Calculated properties

Formula & Symmetry & Functional & Remark & Result \\
\hline
ordered Ta₀.₅Nb₀.₅Ru & P4/mmm & optPBE-vdW & - & conventional cell volume 64.32 Å³; number of atoms in the cell 4 \\
Y2IrGe6 & Cmce & r²SCAN & - & unit cell volume (72 atoms) 1424 Å³ \\
MnCo2Al & Fm-3m & HSE & doubtful & volume of the unit cell (Z = 4) 215.0 Å³; volume per atom 13.44 Å³ \\
Zn₃Cu & Pmmm & HSE & doubtful: it relaxed to a cell whose proportions differ from the given one's by over 8% & unit cell volume 55.39 Å³; number of formula units Z 1 \\